Computed values

r2SCAN+rVV10 with HSE06 band edges gives a WC-type molybdenum phosphide (0001) contact on cubic barium oxide (100) (remark: this method failed a lab check: a barrier's change between two metals on one substrate) a φ_Bn of 0.147 eV and a φ_Bp of 3.08 eV. r2SCAN predicts that tetragonal NiCoCaGe2 in #119 (-3% biaxial strain in the (001) plane, other dimensions held) (remark: doubtful) has an elastic strain energy of 21.85 meV/atom and a half-trace of the in-plane stress tensor (compression negative) of -7.596 GPa. r2SCAN + spin-orbit coupling predicts that holes in DySe2 in P4/nmm (remark: The undoped crystal's own electrons and holes change the coefficient by 10 μV/K or more up to 10²⁰ per cm³ at 300 K, up to 10²¹ at 600 K and up to 10²¹ at 900 K, and the second set's often at heavier doping and lower temperature too. Those values hang on the overlap, and on giving electrons and holes the same relaxation time. r2SCAN can close a real gap) has a Seebeck coefficient (1e+18 cm⁻³ doping, 900 K) of 1 μV K⁻¹, a Seebeck coefficient (1e+19 cm⁻³ doping, 900 K) of 1 μV K⁻¹, a Seebeck coefficient (1e+20 cm⁻³ doping, 900 K) of 1 μV K⁻¹ and a Seebeck coefficient (1e+21 cm⁻³ doping, 900 K) of 0 μV K⁻¹. r2SCAN predicts that tetragonal Pt2PdNi3 in #123 has a shear modulus of 91 GPa and an elastic modulus of 239 GPa. r2SCAN+rVV10 with HSE06 band edges predicts that the trigonal praseodymium(III) oxide (01-11)/hexagonal molybdenum diselenide (0001) heterojunction, lattice match 2 (remark: 4f levels left out) has an E_v(Pr2O3) - E_v(MoSe2) of -1.19 eV and an E_c(Pr2O3) - E_c(MoSe2) of 2.60 eV. r2SCAN+U gives CaMo2O4 in Fd-3m (at 600 K) a lattice thermal conductivity of 6.3 W/(m·K), an isotopically pure lattice thermal conductivity of 6.4 W/(m·K), a lattice contribution to the thermal conductivity with 100 nm grains of 4.7 W/(m·K), a lattice thermal diffusivity (D_lat) of 2.2 mm²/s, a C_V per unit volume of 2.84 MJ/(m³ K) and a heat-capacity-weighted phonon–phonon linewidth in per cent of frequency of 1.9. r2SCAN + spin-orbit coupling gives conduction electrons in tetragonal SrHBr in #129 a (S²σ/τ)_max at T = 300 K subject to abs(S) ≥ 100 μV/K of 3.2 ×10¹⁰ W/(m K² s), a (S²σ/τ)_max at T = 600 K subject to abs(S) ≥ 100 μV/K of 9.1 ×10¹⁰ W/(m K² s) and a (S²σ/τ)_max at T = 900 K subject to abs(S) ≥ 100 μV/K of 24 ×10¹⁰ W/(m K² s). r2SCAN predicts that orthorhombic Zn2PtSr3 in #62 has a N(E_F) with SOC of 0.69 per eV per atom.